DFT results

Formula	Space group	Theory	Remark	Result
Zn5Cu2Pt13	P2/m, monoclinic	DFT-r2SCAN	-	cell volume 288.6 Å³; number of formula units Z 1; volume per atom 14.43 Å³
Sr3InGa	Cmcm	DFT-r2SCAN	-	conventional cell volume 727.8 Å³; number of formula units Z 4
Hf3LiN4	I4/mmm, tetragonal	DFT-r2SCAN	-	cell volume V 177.3 Å³; number of atoms in the cell 16
BeNa2H4	P2_1/m, monoclinic	r2SCAN+rVV10	-	volume of the conventional unit cell 159.2 Å³; number of atoms in the cell 14
Be2Ge2PSbAs2	C2	MACE-MPA-0+D3(BJ) (machine-learned potential)	-	unit cell volume 319.7 Å³; number of formula units Z 2
Zr3Ge3N8	R-3m	DFT-PBE	-	unit cell volume (hexagonal axes, 42 atoms) 512.7 Å³
K2TeAt6	I4/m, tetragonal	DFT-r2SCAN	-	unit-cell volume 834.4 Å³; number of atoms in the cell 18
LiNa9Rb2O6	Pm, monoclinic	DFT-r2SCAN	-	cell volume (18 atoms) 266.4 Å³
Be2K2AsSb	P-6m2, hexagonal	DFT-PBE	-	unit cell volume 153.9 Å³; number of formula units Z 1
Pb13Au6Co8Th13	R3, rhombohedral	DFT-r2SCAN	-	conventional cell volume (hexagonal axes) 3043 Å³; number of formula units Z 3
Ga2AlInAs3Sb	Cm	PET-OMat-S (machine-learned potential)	-	volume of the conventional unit cell 425.7 Å³; number of atoms in the cell 16
Nb2TaO6	Pbcn, orthorhombic	DFT-r2SCAN	-	unit cell volume 423.4 Å³; number of atoms in the cell 36
VTi3Si4	Pmmm, orthorhombic	DFT-r2SCAN	-	volume of the unit cell (8 atoms) 112.2 Å³; volume per atom 14.03 Å³
V16Si7CO56	R-3, rhombohedral	DFT-r2SCAN	-	volume of the unit cell (hexagonal axes, Z = 3) 3173 Å³
Au3In	P-3m1	PET-MAD-S 1.6 (machine-learned potential)	doubtful: it relaxed to a cell whose proportions differ from the given one's by over 8%	conventional cell volume (Z = 1) 77.88 Å³
GeSnO4	P-6m2	PW91	-	volume of the conventional unit cell 312.8 Å³; number of atoms in the cell 12
Mo2ZrN3	Cmc2_1, orthorhombic	PET-MAD-S 1.6 (machine-learned potential)	-	unit cell volume 261.6 Å³; number of formula units Z 4
CrMnB8	P2/m, monoclinic	DFT-HSE06	-	unit-cell volume 71.34 Å³; number of formula units Z 1; volume per atom 7.134 Å³
AlBiCu2OSe3	P1, triclinic	SevenNet-0 (machine-learned potential)	-	cell volume (Z = 1) 165.2 Å³
Na16In2S7	I4/mmm	r2SCAN+rVV10	-	unit cell volume (50 atoms) 1166 Å³; volume per atom 23.31 Å³
Zr15TaO32	I222	DFT-r2SCAN	-	conventional cell volume 1082 Å³; number of atoms in the cell 96
Ni2PdCoFe4	P4/mmm, tetragonal	MACE-MPA-0 (machine-learned potential)	doubtful: it relaxed to a cell whose proportions differ from the given one's by over 8%	conventional cell volume 98.95 Å³; number of atoms in the cell 8; volume per atom 12.37 Å³
Ta2TiCo9	P-3m1	SevenNet-l3i5 (machine-learned potential)	-	cell volume V (12 atoms) 143.9 Å³; volume per atom 11.99 Å³
Ga2RuLi	P4/mmm, tetragonal	DFT-PBEsol	-	unit-cell volume 53.92 Å³; number of atoms in the cell 4